compound  symmetry  theory  result  measured
tetragonal Ca2MgNpN4  I4/mmm  r2SCAN  isochoric heat capacity (50 K) 20.0 J/(mol K); isochoric heat capacity (100 K) 63.2 J/(mol K); isochoric heat capacity (200 K) 129.6 J/(mol K); isochoric heat capacity (298 K) 160.0 J/(mol K); isochoric heat capacity (600 K) 188.0 J/(mol K); isochoric heat capacity (1000 K) 195.2 J/(mol K)  -
orthorhombic Ba2ScAlS5  Cmc21  r2SCAN+rVV10  isochoric heat capacity (50 K) 54.9 J/(mol K); isochoric heat capacity (100 K) 122.4 J/(mol K); isochoric heat capacity (200 K) 183.6 J/(mol K); isochoric heat capacity (298 K) 203.4 J/(mol K); isochoric heat capacity (600 K) 218.7 J/(mol K); isochoric heat capacity (1000 K) 222.3 J/(mol K)  -
trigonal SnGeTe3  P-31m  r2SCAN+rVV10  isochoric heat capacity (50 K) 66.5 J/(mol K); isochoric heat capacity (100 K) 99.5 J/(mol K); isochoric heat capacity (200 K) 116.5 J/(mol K); isochoric heat capacity (298 K) 121.0 J/(mol K); isochoric heat capacity (600 K) 124.0 J/(mol K); isochoric heat capacity (1000 K) 124.5 J/(mol K)  -
YLF (LiYF4)  -  r2SCAN  isochoric heat capacity (50 K) 16.8 J/(mol K); isochoric heat capacity (100 K) 52.2 J/(mol K); isochoric heat capacity (200 K) 103.2 J/(mol K); isochoric heat capacity (298 K) 124.8 J/(mol K); isochoric heat capacity (600 K) 142.8 J/(mol K); isochoric heat capacity (1000 K) 147.0 J/(mol K)  heat capacity 136 J/(mol K) (tetragonal, single crystal, 300 K)
Ba5TeS4  C2/m  r2SCAN+rVV10  isochoric heat capacity (50 K) 112 J/(mol K); isochoric heat capacity (100 K) 192 J/(mol K); isochoric heat capacity (200 K) 232 J/(mol K); isochoric heat capacity (298 K) 241 J/(mol K); isochoric heat capacity (600 K) 247 J/(mol K); isochoric heat capacity (1000 K) 249 J/(mol K)  -
L21 Cu2MnIn  -  r2SCAN  isochoric heat capacity (50 K) 36.0 J/(mol K); isochoric heat capacity (100 K) 71.2 J/(mol K); isochoric heat capacity (200 K) 91.2 J/(mol K); isochoric heat capacity (298 K) 95.6 J/(mol K); isochoric heat capacity (600 K) 98.8 J/(mol K); isochoric heat capacity (1000 K) 99.2 J/(mol K)  -
triclinic Sr2MnN3  P-1  r2SCAN  isochoric heat capacity (50 K) 25.2 J/(mol K); isochoric heat capacity (100 K) 60.6 J/(mol K); isochoric heat capacity (200 K) 99.0 J/(mol K); isochoric heat capacity (298 K) 118.2 J/(mol K); isochoric heat capacity (600 K) 139.2 J/(mol K); isochoric heat capacity (1000 K) 145.8 J/(mol K)  -
triclinic FrCmCl4  P-1  r2SCAN+rVV10  isochoric heat capacity (50 K) 1.37 k_B per atom; isochoric heat capacity (100 K) 2.23 k_B per atom; isochoric heat capacity (200 K) 2.75 k_B per atom; isochoric heat capacity (298 K) 2.89 k_B per atom; isochoric heat capacity (600 K) 2.97 k_B per atom; isochoric heat capacity (1000 K) 2.99 k_B per atom  -
Na2Te2O7  Imma  r2SCAN  isochoric heat capacity (50 K) 33 J/(mol K); isochoric heat capacity (100 K) 92 J/(mol K); isochoric heat capacity (200 K) 168 J/(mol K); isochoric heat capacity (298 K) 209 J/(mol K); isochoric heat capacity (600 K) 253 J/(mol K); isochoric heat capacity (1000 K) 266 J/(mol K)  -
La3Pt4  R-3  r2SCAN  isochoric heat capacity (50 K) 113.4 J/(mol K); isochoric heat capacity (100 K) 154.7 J/(mol K); isochoric heat capacity (200 K) 169.4 J/(mol K); isochoric heat capacity (298 K) 172.2 J/(mol K); isochoric heat capacity (600 K) 174.3 J/(mol K); isochoric heat capacity (1000 K) 174.3 J/(mol K)  -
hexagonal CrV4S8  P63/mmc  r2SCAN  isochoric heat capacity (50 K) 27 J/(mol K); isochoric heat capacity (100 K) 109 J/(mol K); isochoric heat capacity (200 K) 229 J/(mol K); isochoric heat capacity (298 K) 276 J/(mol K); isochoric heat capacity (600 K) 311 J/(mol K); isochoric heat capacity (1000 K) 320 J/(mol K)  -
monoclinic SrRh2(SeO3)4  P2/m  r2SCAN  isochoric heat capacity (50 K) 65 J/(mol K); isochoric heat capacity (100 K) 160 J/(mol K); isochoric heat capacity (200 K) 285 J/(mol K); isochoric heat capacity (298 K) 355 J/(mol K); isochoric heat capacity (600 K) 435 J/(mol K); isochoric heat capacity (1000 K) 460 J/(mol K)  -
hexagonal K3GdSi2O7  P63/mcm  r2SCAN  isochoric heat capacity (50 K) 62 J/(mol K); isochoric heat capacity (100 K) 134 J/(mol K); isochoric heat capacity (200 K) 205 J/(mol K); isochoric heat capacity (298 K) 243 J/(mol K); isochoric heat capacity (600 K) 294 J/(mol K); isochoric heat capacity (1000 K) 312 J/(mol K)  -
monoclinic Pb3TiO5  P21  r2SCAN  isochoric heat capacity (50 K) 63.9 J/(mol K); isochoric heat capacity (100 K) 110.7 J/(mol K); isochoric heat capacity (200 K) 162.9 J/(mol K); isochoric heat capacity (298 K) 187.2 J/(mol K); isochoric heat capacity (600 K) 212.4 J/(mol K); isochoric heat capacity (1000 K) 219.6 J/(mol K)  -
6H-perovskite Ba3ErRu2O9  -  r2SCAN  isochoric heat capacity (50 K) 74 J/(mol K); isochoric heat capacity (100 K) 159 J/(mol K); isochoric heat capacity (200 K) 258 J/(mol K); isochoric heat capacity (298 K) 306 J/(mol K); isochoric heat capacity (600 K) 354 J/(mol K); isochoric heat capacity (1000 K) 366 J/(mol K)  -
orthorhombic LaAuOS  Cmme  r2SCAN  isochoric heat capacity (50 K) 32.0 J/(mol K); isochoric heat capacity (100 K) 56.8 J/(mol K); isochoric heat capacity (200 K) 81.2 J/(mol K); isochoric heat capacity (298 K) 90.0 J/(mol K); isochoric heat capacity (600 K) 97.2 J/(mol K); isochoric heat capacity (1000 K) 98.8 J/(mol K)  -